Calculated properties

We ran r2SCAN meta-GGA on La2PdCu4Ge3 (#115) and found that its energy above hull is 47 meV/atom, its cohesive energy is 4.48 eV/atom, its states at Fermi level is 0.36 per eV per atom, its unenhanced Sommerfeld coefficient is 8.6 mJ/(mol K²) and its density is 7.88 g/cm³.